First-principles data

TaNb2Ru5 [Pbam] was studied in r2SCAN, where its elastic stiffness C44 equals 123 GPa, its elastic stiffness C55 equals 124 GPa and its elastic stiffness C66 equals 85.1 GPa.

Within r2SCAN, WTiB4 [Immm, orthorhombic] is found to have an elastic stiffness C44 of 223 GPa, an elastic stiffness C55 of 224 GPa and an elastic stiffness C66 of 263 GPa.

Within r2SCAN, Pt12ZnSn3 [P4/mmm] is found to have an elastic stiffness C11 of 311 GPa, an elastic stiffness C12 of 182 GPa, an elastic stiffness C13 of 183 GPa, an elastic stiffness C33 of 305 GPa, an elastic stiffness C44 of 82.3 GPa and an elastic stiffness C66 of 81.4 GPa.

Within r2SCAN+rVV10, Y6TeSe5 [C2/m] is found to have an elastic stiffness C46 of 34.5 GPa.

Al2Pt2La [I4/mmm, tetragonal] was studied in r2SCAN, where its elastic stiffness C11 equals 148 GPa, its elastic stiffness C12 equals 112 GPa, its elastic stiffness C13 equals 108 GPa, its elastic stiffness C33 equals 156 GPa, its elastic stiffness C44 equals 40.1 GPa and its elastic stiffness C66 equals 10.8 GPa.

Ag3(PO4)2 [P1] was studied in r2SCAN, where its elastic stiffness C45 equals -1.8 GPa, its elastic stiffness C46 equals -3.0 GPa and its elastic stiffness C56 equals -4.4 GPa.

TbNiSO7H3 [Pnma, orthorhombic] was studied in r2SCAN+U, where its elastic stiffness C11 equals 156 GPa, its elastic stiffness C12 equals 57.5 GPa, its elastic stiffness C13 equals 59.4 GPa, its elastic stiffness C22 equals 124 GPa, its elastic stiffness C23 equals 49.3 GPa and its elastic stiffness C33 equals 139 GPa.

Within r2SCAN+rVV10, C13H15NOS2 [P21] is found to have an elastic stiffness C46 of 3.2 GPa.

EuNaGeO4 [Pnma, orthorhombic] was studied in r2SCAN, where its elastic stiffness C44 equals 39.6 GPa, its elastic stiffness C55 equals 45.7 GPa and its elastic stiffness C66 equals 41.6 GPa.

Within r2SCAN, AuGa [Pnma] is found to have an elastic stiffness C44 of 50.5 GPa, an elastic stiffness C55 of 45.9 GPa and an elastic stiffness C66 of 41.0 GPa.

Pt12VY3 [P4/mmm, tetragonal] was studied in r2SCAN, where its elastic stiffness C11 equals 280 GPa, its elastic stiffness C12 equals 160 GPa, its elastic stiffness C13 equals 156 GPa, its elastic stiffness C33 equals 279 GPa, its elastic stiffness C44 equals 97.6 GPa and its elastic stiffness C66 equals 100 GPa.

Within r2SCAN, RhBa3C4 [C2/m, monoclinic] is found to have an elastic stiffness C11 of 114 GPa, an elastic stiffness C12 of 13.7 GPa, an elastic stiffness C13 of 43.9 GPa, an elastic stiffness C22 of 75.2 GPa, an elastic stiffness C23 of 28.2 GPa and an elastic stiffness C33 of 69.1 GPa.